Computed values

compound & symmetry & method & result \\
\hline
tetragonal CoRhAl2 & P4/mmm, tetragonal & DFT (r2SCAN) & site-averaged Co spin moment (incl. induced contributions) 0.63 μ_B \\
rhombohedral Sc2Ru3Zn & R-3m, rhombohedral & DFT (r2SCAN) & site-averaged Ru spin moment (incl. induced contributions) 0.53 μ_B \\
NaBiVCl6 & P-31c & r2SCAN+U+rVV10 & site-averaged V spin moment (incl. induced contributions) 3 μ_B \\
RbMnSb & P4/nmm & DFT (r2SCAN) & site-averaged Mn spin moment (incl. induced contributions) 4.73 μ_B \\
cubic MgGaF6 & Fm-3m, cubic & DFT (r2SCAN) & site-averaged F spin moment (incl. induced contributions) 0.17 μ_B \\
trigonal SrFeTeO6 & P-31c, trigonal & r2SCAN+U & site-averaged Fe spin moment (incl. induced contributions) 4 μ_B \\
ZnCr2VO6 & P1 & r2SCAN+U & site-averaged V spin moment (incl. induced contributions) 1 μ_B \\
orthorhombic MnTaO5 & Pnma, orthorhombic & r2SCAN+U & site-averaged Mn spin moment (incl. induced contributions) 2 μ_B \\
monoclinic C5H11MnNO6 & Cc, monoclinic & r2SCAN+U+rVV10 & site-averaged Mn spin moment (incl. induced contributions) 5 μ_B \\
rhombohedral Zn2CoF6 & R3, rhombohedral & r2SCAN+U & site-averaged Co spin moment (incl. induced contributions) 3 μ_B \\
Sr3Fe2O5 & Immm & DFT (r2SCAN) & site-averaged Fe spin moment (incl. induced contributions) 3.88 μ_B \\
monoclinic CsMnHP3O10 & C2, monoclinic & r2SCAN+U & site-averaged Mn spin moment (incl. induced contributions) 4 μ_B \\
inverse trirutile Cr2MoO6 & - & r2SCAN+U & site-averaged Cr spin moment (incl. induced contributions) 3 μ_B \\
monoclinic Cu2MnSnSeS3 & Cm, monoclinic & DFT (r2SCAN) & site-averaged Mn spin moment (incl. induced contributions) 5 μ_B \\
rhombohedral BiFeF6 & R-3, rhombohedral & r2SCAN+U & site-averaged Fe spin moment (incl. induced contributions) 5 μ_B \\
CrSnGeO6 & P42nm & r2SCAN+U & site-averaged Cr spin moment (incl. induced contributions) 2 μ_B \\
CuInCr4S8 & F-43m & DFT (r2SCAN) & site-averaged Cr spin moment (incl. induced contributions) 3 μ_B \\
cubic zinc chromite & Fd-3m, cubic & r2SCAN+U & site-averaged Cr spin moment (incl. induced contributions) 3 μ_B \\
C15 EuRh2 & - & r2SCAN+U & site-averaged Eu spin moment (incl. induced contributions) 6.4 μ_B \\
LiNi(CO3)(SO4) & P21 & r2SCAN+U & site-averaged Ni spin moment (incl. induced contributions) 1 μ_B \\
monoclinic Mn4FeO8 & C2/m, monoclinic & DFT (r2SCAN) & site-averaged Fe spin moment (incl. induced contributions) 4.82 μ_B \\
orthorhombic AgCoF4 & Cmmm, orthorhombic & r2SCAN+U & site-averaged Co spin moment (incl. induced contributions) 4 μ_B \\
tetragonal CrTiWO6 & P42nm, tetragonal & r2SCAN+U & site-averaged Cr spin moment (incl. induced contributions) 3 μ_B; site-averaged W spin moment (incl. induced contributions) 1 μ_B \\
Ir2VGa & P4/mmm & DFT (r2SCAN) & site-averaged V spin moment (incl. induced contributions) 0.66 μ_B \\
tetragonal PdRhGeO6 & P42nm, tetragonal & DFT (r2SCAN) & site-averaged Rh spin moment (incl. induced contributions) 1 μ_B \\
tetragonal HfAu2 & I4/mmm, tetragonal & DFT (r2SCAN) & site-averaged Hf spin moment (incl. induced contributions) 0.16 μ_B \\
orthorhombic EuY2S4 & Pnma, orthorhombic & r2SCAN+U & site-averaged Eu spin moment (incl. induced contributions) 6.97 μ_B \\
cubic Tl2CrCl6 & Fm-3m, cubic & DFT (r2SCAN) & site-averaged Cr spin moment (incl. induced contributions) 2 μ_B \\
monoclinic RbTlTcBr6 & C2/c, monoclinic & r2SCAN+rVV10 & site-averaged Tc spin moment (incl. induced contributions) 3 μ_B \\
orthorhombic TiFeGe & Pnma, orthorhombic & DFT (r2SCAN) & site-averaged Fe spin moment (incl. induced contributions) 2.03 μ_B \\
monoclinic K3ScCr2S6 & C2/m, monoclinic & DFT (r2SCAN) & site-averaged Cr spin moment (incl. induced contributions) 3 μ_B \\
rhombohedral Y2FeB & R3m, rhombohedral & DFT (r2SCAN) & site-averaged Fe spin moment (incl. induced contributions) 1.07 μ_B \\